Calculated properties

Formula, Symmetry, Functional, Result
Al5 As1 N3 P1, "Imm2, orthorhombic", HSE06, volume of the conventional unit cell (Z = 2) 279.9 Å³
Fe1 Pd4, "I4/m, tetragonal", r²SCAN, cell volume 145.2 Å³; number of formula units Z 2